Simulation summary

[DFT (PBEsol)] ordered In0.5Ga0.5N (space group No. 166): theoretical density = 8.035 g/cm^3, average nearest-neighbor distance = 2.189 Å, lattice parameter along the a axis = 3.138 Å, unit-cell parameter c = 15.45 Å, mean bond length between the In site and its 6 nearest neighbours = 2.296 Å
[r2SCAN meta-GGA] Sr2Pd (space group P-62m): theoretical density = 4.80 g/cm^3, cohesive energy per atom = 2.96 eV per atom, electronic density of states at the Fermi level N(E_F) = 0.29 per eV per atom
[r²SCAN+rVV10] hauerite (manganese disulfide): theoretical density = 3.62 g/cm^3, ΔE vs. competing phases = 59 meV/atom, cohesive energy per atom = 3.94 eV per atom [experimental value: density = 3.46 g/cm³ (hauerite, specific gravity)]
[r²SCAN+rVV10] Lu3(PO4)F6 (space group No. 21): theoretical density = 6.85 g/cm^3, ΔE vs. competing phases = 137 meV/atom, cohesive energy per atom = 6.26 eV per atom